Simulation summary

We ran SevenNet-l3i5 (machine-learned potential) on NaLiSe2 (P3m1) and found that its cell volume is 183.8 Å³ and its number of formula units Z is 2. When TeGeO4 (Cmmm) is calculated with SevenNet-0 (machine-learned potential), the cell volume is 146.2 Å³ and the number of formula units Z is 2.